Computed values

* wurtzite-stannite Cu₂MgSiS₄: DFT (r2SCAN) mean linear CTE at room temperature 9.6 ×10⁻⁶ K⁻¹, average linear thermal expansion coefficient between 300 and 1000 K 10.7 ×10⁻⁶ K⁻¹, direction-averaged linear thermal expansivity at room temperature from a full quasi-harmonic calculation 10.0 ×10⁻⁶ K⁻¹, average Gruneisen parameter at room temperature 1.16, (∂P/∂T)_V at room temperature 2.2 MPa/K, ZPE-induced relative change in equilibrium volume 0.65 % of volume